When RuZn5 [P-62m] is calculated with r2SCAN, the line resistivity at 8 nm linewidth and 300 K (square cross-section, r2SCAN) is 20.8 micro-ohm cm.
We ran r2SCAN on Zr₄N₃ [R3̄m, rhombohedral] and found that its line resistivity at 8 nm linewidth and 300 K (square cross-section, r2SCAN) is 62.9 micro-ohm cm.